DFT results

Crystal	Space group	Method	Remark	Result
MnSnS2	Pmn21	r2SCAN+rVV10	-	volume of the unit cell 735.7 Å³; number of formula units Z 8; volume per atom 22.99 Å³
Ba₃MgCdAs₂Se₂	No. 160	r2SCAN+rVV10	-	volume of the unit cell (hexagonal axes) 835.1 Å³; number of formula units Z 3
potassium azide (KN₃)	No. 166	r2SCAN+D4	-	volume of the unit cell (hexagonal axes, Z = 3) 238.9 Å³
InGaAl2O6	Cm	PBEsol	-	volume of the unit cell 218.4 Å³; number of formula units Z 2; volume per atom 10.92 Å³
tungsten diboride (WB₂)	No. 166	r2SCAN	-	volume of the unit cell (hexagonal axes) 164.2 Å³; number of formula units Z 6
trirutile Ta₂VO₆	-	PET-OMat-S (machine-learned potential)	not the ground state	volume of the unit cell (18 atoms) 216.6 Å³
CaNi(CN)₂	No. 166	r2SCAN	-	volume of the unit cell (hexagonal axes, Z = 3) 291.6 Å³
BaYSe₂Cl	No. 123	mBEEF	-	volume of the unit cell (5 atoms) 159.8 Å³
W3Pt	Pm-3n	PET-OMat-S (machine-learned potential)	-	volume of the unit cell (8 atoms) 128.2 Å³
Ta₃Al₂C	No. 213	r2SCAN	-	volume of the unit cell (24 atoms) 351.6 Å³
Li₄MoPdSi₂	No. 160	r2SCAN	-	volume of the unit cell (hexagonal axes) 330.7 Å³; number of formula units Z 3
CaPdSiN	No. 129	HISS+SOC	-	volume of the unit cell 124.7 Å³; number of formula units Z 2